Calculated properties

formula  symmetry  functional  result
Rb2U3O8(IO3)4  P-1  r2SCAN meta-GGA  44 component of the elastic stiffness tensor in Voigt notation 17.1 GPa; 55 component of the elastic stiffness tensor in Voigt notation 19.4 GPa; 66 component of the elastic stiffness tensor in Voigt notation 15.1 GPa; 14 component of the elastic stiffness tensor in Voigt notation -4.5 GPa; 15 component of the elastic stiffness tensor in Voigt notation -6.0 GPa; 16 component of the elastic stiffness tensor in Voigt notation 4.6 GPa
ordered SnTe₀.₂₅Se₀.₇₅  Pm  r2SCAN+rVV10  44 component of the elastic stiffness tensor in Voigt notation 28.5 GPa; 55 component of the elastic stiffness tensor in Voigt notation 32.7 GPa; 66 component of the elastic stiffness tensor in Voigt notation 29.5 GPa; 15 component of the elastic stiffness tensor in Voigt notation -16.2 GPa; 25 component of the elastic stiffness tensor in Voigt notation 19.3 GPa; 35 component of the elastic stiffness tensor in Voigt notation 0.9 GPa
SnRh₄Sb₃  Pm  r2SCAN meta-GGA  46 component of the elastic stiffness tensor in Voigt notation 0.6 GPa
C₈H₈O₁₄P₂Sn₄  P2₁/c  r2SCAN+rVV10  46 component of the elastic stiffness tensor in Voigt notation 5.0 GPa
AgCuCdSiSe4  I-4  r2SCAN meta-GGA  11 component of the elastic stiffness tensor in Voigt notation 80.8 GPa; 12 component of the elastic stiffness tensor in Voigt notation 54.6 GPa; 13 component of the elastic stiffness tensor in Voigt notation 51.7 GPa; 33 component of the elastic stiffness tensor in Voigt notation 72.2 GPa; 44 component of the elastic stiffness tensor in Voigt notation 26.3 GPa; 66 component of the elastic stiffness tensor in Voigt notation 27.3 GPa
Pt₂Y₅  C2/c  r2SCAN meta-GGA  11 component of the elastic stiffness tensor in Voigt notation 77.8 GPa; 12 component of the elastic stiffness tensor in Voigt notation 51.3 GPa; 13 component of the elastic stiffness tensor in Voigt notation 47.6 GPa; 22 component of the elastic stiffness tensor in Voigt notation 97.2 GPa; 23 component of the elastic stiffness tensor in Voigt notation 54.6 GPa; 33 component of the elastic stiffness tensor in Voigt notation 104 GPa
GeP2S6  R3  r2SCAN+rVV10  15 component of the elastic stiffness tensor in Voigt notation 2.1 GPa
Mo₂Tl₃LiO₈  P6₃mc  r2SCAN meta-GGA  11 component of the elastic stiffness tensor in Voigt notation 61.5 GPa; 12 component of the elastic stiffness tensor in Voigt notation 33.6 GPa; 13 component of the elastic stiffness tensor in Voigt notation 23.1 GPa; 33 component of the elastic stiffness tensor in Voigt notation 46.1 GPa; 44 component of the elastic stiffness tensor in Voigt notation 4.7 GPa
BeZnSe₂  Cm  r2SCAN meta-GGA  11 component of the elastic stiffness tensor in Voigt notation 130 GPa; 12 component of the elastic stiffness tensor in Voigt notation 37.0 GPa; 13 component of the elastic stiffness tensor in Voigt notation 48.4 GPa; 22 component of the elastic stiffness tensor in Voigt notation 124 GPa; 23 component of the elastic stiffness tensor in Voigt notation 46.2 GPa; 33 component of the elastic stiffness tensor in Voigt notation 124 GPa
Y2MgRu3  P63/mmc  r2SCAN meta-GGA  11 component of the elastic stiffness tensor in Voigt notation 189 GPa; 12 component of the elastic stiffness tensor in Voigt notation 124 GPa; 13 component of the elastic stiffness tensor in Voigt notation 78.9 GPa; 33 component of the elastic stiffness tensor in Voigt notation 174 GPa; 44 component of the elastic stiffness tensor in Voigt notation 11.2 GPa
Y₄SbAs₂Se  P2/m  r2SCAN+rVV10  46 component of the elastic stiffness tensor in Voigt notation 20.9 GPa
Cs2IrF6  P-3m1  r2SCAN meta-GGA  11 component of the elastic stiffness tensor in Voigt notation 46.0 GPa; 12 component of the elastic stiffness tensor in Voigt notation 22.0 GPa; 13 component of the elastic stiffness tensor in Voigt notation 16.6 GPa; 33 component of the elastic stiffness tensor in Voigt notation 31.7 GPa; 44 component of the elastic stiffness tensor in Voigt notation 11.9 GPa; 14 component of the elastic stiffness tensor in Voigt notation -2.4 GPa
GaPSe2S2  P1  r2SCAN+rVV10  45 component of the elastic stiffness tensor in Voigt notation -0.2 GPa; 46 component of the elastic stiffness tensor in Voigt notation -1.0 GPa; 56 component of the elastic stiffness tensor in Voigt notation 2.4 GPa
In₂Au₄Ag₃  C2/m  r2SCAN meta-GGA  11 component of the elastic stiffness tensor in Voigt notation 145 GPa; 12 component of the elastic stiffness tensor in Voigt notation 108 GPa; 13 component of the elastic stiffness tensor in Voigt notation 91.9 GPa; 22 component of the elastic stiffness tensor in Voigt notation 133 GPa; 23 component of the elastic stiffness tensor in Voigt notation 97.4 GPa; 33 component of the elastic stiffness tensor in Voigt notation 146 GPa
BaTe₄O₉  C2/c  r2SCAN meta-GGA  44 component of the elastic stiffness tensor in Voigt notation 23.5 GPa; 55 component of the elastic stiffness tensor in Voigt notation 12.8 GPa; 66 component of the elastic stiffness tensor in Voigt notation 10.9 GPa; 15 component of the elastic stiffness tensor in Voigt notation -6.9 GPa; 25 component of the elastic stiffness tensor in Voigt notation 2.3 GPa; 35 component of the elastic stiffness tensor in Voigt notation 4.7 GPa
AlMnBaF₇  C2/c  r2SCAN+U  11 component of the elastic stiffness tensor in Voigt notation 103 GPa; 12 component of the elastic stiffness tensor in Voigt notation 61.5 GPa; 13 component of the elastic stiffness tensor in Voigt notation 46.1 GPa; 22 component of the elastic stiffness tensor in Voigt notation 122 GPa; 23 component of the elastic stiffness tensor in Voigt notation 46.8 GPa; 33 component of the elastic stiffness tensor in Voigt notation 138 GPa